Simulation summary

Crystal; Space group; System; Method; Electrons' deformation potential [eV]
Ba2HfTe4; Pbam; temperature: 900, bands: hse06, carriers: electrons, doping: 19; strained cells' levels (r²SCAN, without spin-orbit coupling); 1.9
Zn2GeS4; I-4; temperature: 300, bands: hse06, carriers: electrons, doping: 19; strained cells' levels (r²SCAN, without spin-orbit coupling); 4.6
LaHTe; P-6m2; temperature: 900, bands: hse06, carriers: electrons, doping: 19; strained cells' levels (r²SCAN, without spin-orbit coupling); 2.4